## MnPtCo6 (P4/mmm)
PBEsol results
remark: not the ground state
volume of the unit cell: 89.14 Å³
number of formula units Z: 1
volume per atom: 11.14 Å³

## BiTiF6 (R-3)
r2SCAN results
unit cell volume (hexagonal axes): 371.3 Å³
number of atoms in the cell: 24
volume per atom: 15.47 Å³

## SiO2 (I-4)
MACE-MPA-0 (machine-learned potential) results
remark: doubtful
conventional cell volume: 397.3 Å³
number of formula units Z: 8

## NaAgBi2S4 (C2)
r2SCAN results
unit-cell volume: 376.5 Å³
number of formula units Z: 2
volume per atom: 23.53 Å³

## MoPtS2Te2 (P3m1)
r2SCAN+rVV10 results
cell volume (6 atoms): 138.8 Å³

## Gd2MgGa2 (P4/mbm)
r2SCAN results
unit cell volume: 239.4 Å³
number of atoms in the cell: 10

## AuAl (P213)
r2SCAN results
unit cell volume: 132.3 Å³
number of atoms in the cell: 8

## Si2CGe (I-42d)
r2SCAN results
cell volume V: 238.3 Å³
number of atoms in the cell: 16
volume per atom: 14.89 Å³

## SrMgBeN2 (I4mm)
HSE06 results
volume of the conventional unit cell: 145.2 Å³
number of atoms in the cell: 10

## In2PdNi (P4/mmm)
vdW-DF2 results
unit-cell volume (Z = 1): 75.89 Å³

## Th3Mo2Os5 (R-3m)
r2SCAN results
cell volume V (hexagonal axes, Z = 9): 1725 Å³

## ordered Ba0.5Sr0.5HfO3 (I-42m)
SevenNet-0 (machine-learned potential) results
conventional cell volume: 288.1 Å³
number of atoms in the cell: 20

## Mg4Sb2O (I4/mmm)
LDA results
volume of the unit cell (Z = 2): 258.0 Å³

## PoO2 (Fm-3m)
PBE0 results
volume of the unit cell (Z = 4): 159.6 Å³
volume per atom: 13.30 Å³

## ScPtZn (Cmcm)
PBE results
unit cell volume (12 atoms): 209.6 Å³

## EuGe2 (P-3m1)
PBEsol results
unit cell volume (3 atoms): 67.02 Å³

## HfC (P3m1)
LDA results
unit cell volume (Z = 3): 80.95 Å³

## Li2BeCl4 (I-42m)
HSEsol results
volume of the conventional unit cell (Z = 2): 297.8 Å³

## PrNi5 (P6/mmm)
r2SCAN results
volume of the conventional unit cell: 83.16 Å³
number of formula units Z: 1

## Sr2InSn (Fm-3m)
PBEsol results
cell volume V: 509.1 Å³
number of atoms in the cell: 16

## ZnTe (F-43m)
PBEsol+D3 results
unit cell volume (Z = 4): 216.1 Å³

## RaRhCuH6 (Pbcm)
r2SCAN results
unit cell volume: 414.4 Å³
number of atoms in the cell: 36

## RuNi3Si8 (Cmmm)
MACE-MPA-0 (machine-learned potential) results
volume of the unit cell: 333.5 Å³
number of formula units Z: 2

## HfNb2N3 (P-3m1)
PBEsol results
volume of the unit cell: 64.61 Å³
number of formula units Z: 1
volume per atom: 10.77 Å³